Calculations on Na3Co(AsO4)(CO3) (P21) with r2SCAN+U shifted to the HSE06 gap yield a direct-transition absorption onset at α = 1 × 10⁴ cm⁻¹ of 4.61 eV, a theoretical optical absorption onset relative to E_g of 0.05 eV, a direct-transition absorption onset at α = 10 × 10⁴ cm⁻¹ of 6.14 eV, a direct absorption coefficient at 589 nm of 0.00 per μm and a η_max of an ideal 0.5 μm thick solar cell (direct transitions only) of 0.0 %.

Calculations on Li3InBr6 (C2/c) with r2SCAN+rVV10 shifted to the HSE06 gap yield a direct-transition absorption onset at α = 1 × 10⁴ cm⁻¹ of 4.01 eV, a theoretical optical absorption onset relative to E_g of 0.10 eV, a direct-transition absorption onset at α = 10 × 10⁴ cm⁻¹ of 4.21 eV, a direct absorption coefficient at 589 nm of 0.00 per μm and a η_max of an ideal 0.5 μm thick solar cell (direct transitions only) of 0.0 %.

With r2SCAN+rVV10 shifted to the HSE06 gap, we obtain for ordered Cs0.25Na0.75I (Cmmm) a direct-transition absorption onset at α = 1 × 10⁴ cm⁻¹ of 4.40 eV, a theoretical optical absorption onset relative to E_g of 0.07 eV, a direct-transition absorption onset at α = 10 × 10⁴ cm⁻¹ of 5.39 eV, a direct absorption coefficient at 589 nm of 0.00 per μm and a η_max of an ideal 0.5 μm thick solar cell (direct transitions only) of 0.0 %.

With r2SCAN shifted to the HSE06 gap + SOC, we obtain for CaYb(CN2)Cl2 (Cm) a direct-transition absorption onset at α = 1 × 10⁴ cm⁻¹ of 2.79 eV, a theoretical optical absorption onset relative to E_g of 0.03 eV, a direct-transition absorption onset at α = 10 × 10⁴ cm⁻¹ of 2.89 eV, a direct absorption coefficient at 589 nm of 0.00 per μm and a η_max of an ideal 0.5 μm thick solar cell (direct transitions only) of 7.2 %.

With r2SCAN shifted to the HSE06 gap, we obtain for CuMg4Al9Si9O36 (P2) a direct-transition absorption onset at α = 1 × 10⁴ cm⁻¹ of 6.36 eV, a theoretical optical absorption onset relative to E_g of 2.01 eV, a direct-transition absorption onset at α = 10 × 10⁴ cm⁻¹ of 8.59 eV, a direct absorption coefficient at 589 nm of 0.00 per μm and a η_max of an ideal 0.5 μm thick solar cell (direct transitions only) of 0.0 %.

With r2SCAN+rVV10 shifted to the HSE06 gap, we obtain for RbHC4O4Cl6 (C2/c) a direct-transition absorption onset at α = 1 × 10⁴ cm⁻¹ of 6.04 eV, a theoretical optical absorption onset relative to E_g of 0.14 eV, a direct-transition absorption onset at α = 10 × 10⁴ cm⁻¹ of 6.62 eV, a direct absorption coefficient at 589 nm of 0.00 per μm and a η_max of an ideal 0.5 μm thick solar cell (direct transitions only) of 0.0 %.

With r2SCAN+rVV10 shifted to the HSE06 gap, we obtain for C3H5CuIN3S (P21/c) a direct-transition absorption onset at α = 1 × 10⁴ cm⁻¹ of 3.76 eV, a theoretical optical absorption onset relative to E_g of 0.03 eV, a direct-transition absorption onset at α = 10 × 10⁴ cm⁻¹ of 3.81 eV, a direct absorption coefficient at 589 nm of 0.00 per μm and a η_max of an ideal 0.5 μm thick solar cell (direct transitions only) of 0.4 %.

Calculations on Rb2PuCl6 (P63mc) with r2SCAN+rVV10 shifted to the HSE06 gap yield a direct-transition absorption onset at α = 1 × 10⁴ cm⁻¹ of 2.88 eV, a theoretical optical absorption onset relative to E_g of 0.10 eV, a direct-transition absorption onset at α = 10 × 10⁴ cm⁻¹ of 4.96 eV, a direct absorption coefficient at 589 nm of 0.00 per μm and a η_max of an ideal 0.5 μm thick solar cell (direct transitions only) of 4.8 %.